Computed values

| Compound | Symmetry | Theory | Result |
|---|---|---|---|
| Ga2PN | Pmc21 | PET-MAD-S 1.6 (machine-learned potential) | unit cell volume 123.1 Å³; number of formula units Z 2; volume per atom 15.38 Å³ |
| hexagonal Rb3Sb | P63/mmc | revPBE+D3 | unit cell volume (Z = 2) 414.0 Å³ |
| PtNi3Si4 | P4/mmm | r²SCAN | unit cell volume 94.18 Å³; number of formula units Z 1; volume per atom 11.77 Å³ |
| Ti2NbRuN4 | P-6m2 | PET-OMat-S (machine-learned potential) | unit cell volume 82.53 Å³; number of formula units Z 1; volume per atom 10.32 Å³ |
| B1 AlAs | - | LDA | unit cell volume (8 atoms) 142.5 Å³ |
| MnIrNiIn | F-43m | PET-OMat-S (machine-learned potential) | unit cell volume (Z = 4) 239.6 Å³ |
| LuBiV2O8 | I-4 | PBE | unit cell volume (24 atoms) 294.7 Å³; volume per atom 12.28 Å³ |
| Ba2PaNpO6 | Fm-3m | r²SCAN | unit cell volume 710.4 Å³; number of formula units Z 4 |